First-principles data

Q: What does r²SCAN+U shifted to the HSE06 gap give for cesium nickel oxide (CsNiO2) (space group No. 15)?
A: The real part of the refractive index for E ∥ b at 589 nm is 1.64, the refractive index at 589 nm in a direction 34° from the a axis is 1.95 and the n at 589 nm along the indicatrix axis 19° from the crystallographic c axis is 2.27.

Q: What does r²SCAN give for calcium bismuth scandium oxide (Ca2BiScO6) (space group No. 14)?
A: The one-dimensional rms displacement of Ca atoms at 0 K is 0.049 Å, the one-dimensional rms displacement of Bi atoms at 0 K is 0.026 Å, the one-dimensional rms displacement of Sc atoms at 0 K is 0.040 Å and the one-dimensional rms displacement of O atoms at 0 K is 0.059 Å.

Q: What does r²SCAN give for Sr2Pd4AgIn3 (space group P-4m2)?
A: The calculated band-gap energy is 0.00 eV.

Task: estimate the r²SCAN+rVV10 with HSE06 band edges result for Se on In's site in chalcopyrite AgInSe2 (space group I-42d) (in the growth that favours it most).
Answer: formation energy (E_F = E_g/2) 1.63 eV

Task: estimate the GGA-PBEsol result for intermetallic W8Hg (space group No. 139) (in the Ta8Hg lattice).
Answer: calculated band-gap energy 0.00 eV

Q: What does r²SCAN+rVV10 give for sodium tin phosphide (NaSnP) (space group No. 186)?
A: The mean Bader basin volume V_Bader of Na is 10.4 Å³, the mean Bader basin volume V_Bader of Sn is 33.1 Å³ and the mean Bader basin volume V_Bader of P is 32.0 Å³.

Task: estimate the r²SCAN+rVV10 result for the (12-35) surface of SbTe4 (space group R-3m).
Answer: work function 4.57 eV

Q: What does r²SCAN give for InSb2O4Cl (space group No. 123)?
A: The In 5s orbital occupancy per atom is 0.6, the centroid of the occupied In 5s PDOS (E_VBM = 0) is -6.23 eV, the In 5p orbital occupancy per atom is 0.7, the centroid of the occupied In 5p PDOS (E_VBM = 0) is -4.65 eV, the Sb 5s orbital occupancy per atom is 1.6 and the centroid of the occupied Sb 5s PDOS (E_VBM = 0) is -6.76 eV.

Q: What does optB86b-vdW give for 1T-HfS2 (space group P-3m1)?
A: The formation enthalpy is -1.64 eV atom⁻¹.

Task: estimate the HSE result for a chemically disordered alloy of Mg0.886Cd0.114Te (space group No. 216).
Answer: calculated SOC-corrected band gap 2.81 eV and calculated band gap bowing parameter 0.60 eV

Q: What does r²SCAN+rVV10 give for Si0.71Al0.29O1.855 glass (remark: a learned potential made the glass)?
A: The mass density (ρ) is 2.374 g/cm3, the modulus of elasticity in tension is 74.148 GPa, the mean number of nearest neighbours around a cation is 4.053, the avg. bond length is 1.662 Å and the per-atom formation energy is -2.999 eV atom⁻¹.

Q: What does r²SCAN give for intermetallic La2Rh2Zn (space group No. 127)?
A: The Zn 3d orbital occupancy per atom is 10 and the Zn 3d-band center vs. E_F (occupied states) is -7.07 eV.

Task: estimate the r²SCAN shifted to the HSE06 gap result for Y2InO4Br (space group No. 63).
Answer: threshold energy for direct absorption of 1 per micrometer 4.88 eV, calculated offset of the absorption onset above the band gap 0.16 eV, threshold energy for direct absorption of 10 per micrometer 5.61 eV, α_dir(589 nm) 0.00 per μm and theoretical maximum power conversion efficiency of a 0.5 μm thick solar cell from direct absorption 0.0 %

Task: estimate the PET-OMat-S+D3(BJ) (machine-learned potential) result for C2N2 (space group No. 61) (2 GPa).
Answer: cell volume per atom 14.3 A^3/atom

Q: What does r²SCAN give for intermetallic ScHf (space group No. 166)?
A: The magnetic moment per atom is 0.00 μB/atom.

Q: What does r²SCAN+rVV10 give for barium gallium antimonide (Ba3Ga2Sb4) (space group No. 15)?
A: The energy offset between the first and second valence bands is 0.32 eV.

Q: What does r²SCAN+U give for NbVO4 (space group P21/c)?
A: The hydrostatic pressure coefficient of the energy gap is -15.9 meV/GPa, the calculated V(dE_g/dV) is 3.46 eV, the calculated change in the smallest direct energy gap per unit volumetric strain is 2.52 eV, the d ln M/d ln V is 0.30 and the bulk modulus of elasticity is 218 GPa.

Task: estimate the HSE result for intermetallic TiAuAl (space group No. 194) ((10-10) plane strained biaxially by -1.5%).
Answer: calculated band-gap energy 0.00 eV

Task: estimate the r²SCAN with HSE06's shift result for Ta0.71Hf0.22Zr0.07O2.355 glass (remark: a learned potential made the glass).
Answer: calculated Tauc bandgap E_g 4.765 eV and refractive index at a wavelength of 633 nm 2.109

Task: estimate the r²SCAN result for nickel tin sulfide (Ni9Sn2S2) (space group No. 119).
Answer: unscreened Drude plasma energy 3.09 eV, smallest principal value of unscreened ħω_p 1.92 eV, energy of the lowest-lying plasmon 17.58 eV, plasmonic figure of merit −ε′/ε″ at 633 nm 0.70, solar absorptance of an opaque sample 37 % and T_lum (film thickness 10 nm) 31 %

Task: estimate the r²SCAN result for Na5Nd4Si4O16F (space group No. 82).
Answer: Pugh ratio (K/G) 2.38, longitudinal wave speed c_L 5.86 km s⁻¹, shear sound velocity 3.04 km s⁻¹, average sound velocity 3.41 km s⁻¹, Debye temp. 431 K and minimum lattice thermal conductivity 1.2 W/(m K)

Task: estimate the vdW-DF2 result for sodium lithium magnesium selenide (NaLiMgSe2) (space group No. 156) (in the NaLiMgS2 lattice).
Answer: calculated band-gap energy 2.55 eV

Task: estimate the HSE result for C20H34N4O8Pd (space group No. 2).
Answer: calculated smallest direct band-gap energy E_g,dir 4.18 eV and calculated SOC-corrected band gap 4.13 eV

Q: What does r²SCAN+U give for copper zinc vanadium oxide (Cu3ZnV4O14) (space group No. 1) (remark: not an altermagnet)?
A: The current spin polarization along the optimal direction is 0.00 %, the largest altermagnetic band splitting is 0.00 eV and the average altermagnetic (AM) splitting of opposite-spin bands is 0.000 eV.